r2SCAN+rVV10 run on YbCmTe₃ in Cmcm, no. 63 finished: Yb 5d PDOS at EF (states/eV/Yb atom) = 0.091, Yb 4f PDOS at EF (states/eV/Yb atom) = 2.87, N_6d(EF) of curium in states/(eV·Cm atom) = 0.073, N_5f(EF) of curium in states/(eV·Cm atom) = 0.056, Te 5s PDOS at EF (states/eV/Te atom) = 0.006, Te 5p PDOS at EF (states/eV/Te atom) = 0.41
r2SCAN+SOC run on black P in Cmce, no. 64, electrons as charge carriers (remark: The undoped crystal's own electrons and holes change the coefficient by 10 μV/K or more up to 10¹⁹ per cm³ at 300 K, up to 10¹⁹ at 600 K and up to 10²⁰ at 900 K, and the second set's often at heavier doping and lower temperature too. Those values hang on the gap, and on giving electrons and holes the same relaxation time. r2SCAN can close a real gap. HSE06 gives these bands a gap of 0.41 eV) finished: 300 K Seebeck coefficient when doped to 1e+18 carriers per cubic centimeter = -36 μV/K, 300 K Seebeck coefficient when doped to 1e+19 carriers per cubic centimeter = -101 μV/K, 300 K Seebeck coefficient when doped to 1e+20 carriers per cubic centimeter = -86 μV/K, 300 K Seebeck coefficient when doped to 1e+21 carriers per cubic centimeter = -42 μV/K
r2SCAN meta-GGA run on Sc₂Ag₄In in R3̄m, no. 166 finished: plasma energy ħω_p = 4.39 eV, RMS Fermi velocity = 5.64 ×10⁵ m/s, ρ·λ = 15.1 ×10⁻¹⁶ Ω m², minimum unscreened plasma frequency = 4.15 eV, highest plasma frequency ωp in any direction = 4.51 eV, resistivity–mean free path product along the best axis = 14.6 ×10⁻¹⁶ Ω m²
r2SCAN+rVV10 with HSE06 band edges run on hexagonal InN(112̄0)/rock-salt MgO(100) finished: valence-band edge of the film above that of the substrate = 0.97 eV, conduction-band edge of the film above that of the substrate = -5.04 eV; vs experiment: the interface of MgO with InN: valence band offset 1.59 eV (in size, MgO(111) on InN, photoemission), conduction band offset 5.54 eV (in size, MgO(111) on InN, photoemission)
r2SCAN meta-GGA run on Mn₃N₂ in R3̄c, no. 167 finished: bulk modulus B0 = 107 GPa
r2SCAN meta-GGA run on Y₄ZrN₅ in I4/m, no. 87 finished: SC gap = 0.031 meV, London penetration depth λL = 57 nm, coherence length ξ = 3900 nm, phonon-enhanced Sommerfeld coefficient = 4.6 mJ/(K² mol of formula units), density of states at the Fermi level for both spins = 0.14 per eV per atom, ωp = 4.0 eV
rVV10 run on 6R-TaSe2 in R3m finished: near-Fermi-level density of states (DOS, window half-width ≈ 0.4 eV) = 0.578 states/eV per atom
MACE-MPA-0 (machine-learned potential) run on Zr₂Ta₂Rh in I4/mmm, no. 139 (remark: without LO-TO splitting) finished: highest optical phonon frequency at Γ = 193 cm⁻¹